[r2SCAN] Sr2Ni2SnSi3 in No. 8: unit cell volume (32 atoms) = 631.7 Å³, volume per atom = 19.74 Å³
[SG4] MoP2 in C2/m: unit cell volume = 170.2 Å³, number of formula units Z = 4, volume per atom = 14.18 Å³
[rVV10] ZrO2 in No. 166: unit cell volume (hexagonal axes, Z = 9) = 373.7 Å³, volume per atom = 13.84 Å³
[PBE+U] K2Ni2Sn2O7 in P-31m: unit cell volume (Z = 1) = 182.3 Å³